Calculated properties

| Formula | Space group | Theory | VLT (10 nm film) [%] | Hyperbolic bandwidth [eV] | Average interband ε₂ between 800 and 2500 nm |
|---|---|---|---|---|---|
| Ac1 Ga1 Pd1 | P6̄m2 | r2SCAN meta-GGA | 46 | 0.00 | 39 |